DFT results

HSEsol run on tetragonal ZnGeN₂ in P4̄m2 finished: total spin moment per formula unit = 0.00 μB
DFT (r2SCAN) run on hexagonal Ac₃HfAs₅ in P6̄2m finished: total spin moment per formula unit = 0.00 μB
hybrid DFT (HSE06) run on EuCdPb in P63mc finished: total spin moment per formula unit = 7.03 μB
DFT (LDA) run on cubic Sr₂FeRuO₆ in Fm3̄m (remark: other calculations of this phase find no net moment) finished: total spin moment per formula unit = 5.98 μB
DFT (r2SCAN) run on wurtz-stannite Cu₂FeSiS₄ finished: total spin moment per formula unit = 0.00 μB
r2SCAN+rVV10 run on KCuCO3 in P21/m finished: total spin moment per formula unit = 0.00 μB
hybrid DFT (HSE06) run on monoclinic CaFeOTe in P2₁/m finished: total spin moment per formula unit = 0.00 μB
r2SCAN+D4 run on (C4N2Cl4)(Cl2) in C2/m finished: total spin moment per formula unit = 0.00 μB